Calculated properties

## Cu4In2TiZn in P4/mmm, no. 123
r2SCAN results
worst-axis ρ0λ: 21.3 ×10⁻¹⁶ Ω m²